First-principles data

Within HSE, Cs3AgMg2Cl8 (space group P-3m1) is found to have a calculated band gap of 5.21 eV.